DFT results

Formula, Space group, Theory, Result
triclinic TiGeSe3, P-1, r2SCAN+rVV10, energy above hull (E_hull) 72 meV per atom; cohesive energy per atom 4.22 eV/atom; ρ 5.15 g/cm3
trigonal Zn4MnS5, P3m1, r²SCAN, energy above hull (E_hull) 9 meV per atom; cohesive energy per atom 3.39 eV/atom; ρ 3.97 g/cm3
monoclinic Tl6I5Br, C2/m, r2SCAN+rVV10, energy above hull (E_hull) 25 meV per atom; cohesive energy per atom 2.64 eV/atom; ρ 6.57 g/cm3; DFT+SOC formation energy -0.654 eV/atom
monoclinic Li4VI6F, Cm, r2SCAN+U+rVV10, energy above hull (E_hull) 69 meV per atom; ρ 4.08 g/cm3; DFT+SOC formation energy -1.327 eV/atom